Calculated properties

Crystal; Symmetry; System; Theory; Remark; Result
NiCu2; P-3m1; neutral Cu-on-Ni antisite, 27-atom cell; HSE06; doubtful; net μ_spin per cell 5.709 μB
monoclinic HfY2CaAs4; No. 10; -; r2SCAN; -; "closest Hf–As contact distance 2.76 Å; closest Y–As contact distance 2.85 Å; closest Ca–As contact distance 2.87 Å"
orthorhombic SnCa7Ge2N2; No. 65; -; r2SCAN; -; "principal component of the electric field gradient at the nitrogen site 0.62 ×10²¹ V/m²; EFG asymmetry parameter η at the N site 0.12; unsigned quadrupole coupling constant (QCC) of N 0.304 MHz; highest nuclear quadrupole resonance frequency of nitrogen 0.237 MHz"
CrV2MoO6; R3; -; r²SCAN+U; -; "n-type DOS effective mass 29 m₀; effective conduction band density of states (300 K) 4e+21 cm^-3; spacing of the two lowest conduction bands in the spin channel of the CBM 0.20 eV; hole mass 4.6 m₀; hole density-of-states effective mass 6.0 m₀; Nv at 300 K 3.7e+20 cm^-3"